Na2PH (space group I4mm, #107)
functional: MS2
ΔHf: -0.4 eV atom⁻¹

Sc2AuB3 (space group P-3m1, #164)
functional: DFT (r2SCAN)
ΔHf: -0.8 eV atom⁻¹

HfCl2Br2 (space group P2/c, #13)
functional: GAM
remark: doubtful: it includes the strain energy of another functional's geometry
ΔHf: -1.5 eV atom⁻¹

Pd3AuSn2Sb6 (space group R-3, #148)
functional: AM05
remark: doubtful: it includes the strain energy of another functional's geometry
ΔHf: -0.3 eV atom⁻¹